DFT results

r2SCAN+U gives NiPtHfO6 (space group P42nm) a bulk modulus of 170 GPa.
EAM (force field) predicts that tetragonal Ti₂Zr₃Mg (space group P4/mmm, No. 123) has a bulk modulus of 103 GPa.